According to r2SCAN meta-GGA, PtTl2 (#140) (remark: the crystal is unstable) has an energy liberated by reaction with solid Al of 2.46 eV per Al atom.